Calculated properties

| formula | space group | theory | remark | result |
|---|---|---|---|---|
| BaSr4Fe5O15 | P4/mmm, tetragonal | r²SCAN+U | - | volume of the unit cell 290.2 Å³; number of atoms in the cell 25 |
| PdSn | P63/mmc | GGA-PBEsol | - | volume of the unit cell (4 atoms) 78.99 Å³ |
| YLuS2Te | C2 | GGA-PBEsol | doubtful: it relaxed to a cell whose proportions differ from the given one's by over 8% | volume of the unit cell 281.9 Å³; number of formula units Z 2 |
| NbVZr2Ti4As4 | Amm2 | r2SCAN meta-GGA | - | volume of the unit cell 405.9 Å³; number of atoms in the cell 24 |